Simulation summary

1. Cu2MgGeTe4 [I-42m, no. 121], temperature: 900, bands: hse06, carriers: holes, doping: 19: strained cells' levels (r²SCAN, without spin-orbit coupling) holes' deformation potential 1.4 eV
2. La3Ag3Bi4 [I-43d], temperature: 900, bands: hse06, carriers: holes, doping: 19: strained cells' levels (r²SCAN, without spin-orbit coupling) holes' deformation potential 1.2 eV
3. ZnSiSb2 [I-42d, no. 122], temperature: 600, bands: hse06, carriers: holes, doping: 19: strained cells' levels (r²SCAN, without spin-orbit coupling) holes' deformation potential 2.1 eV
4. Sb2TeSe2 [R3m, no. 160]: strained cells' levels (r²SCAN, without spin-orbit coupling) holes' deformation potential 4.1 eV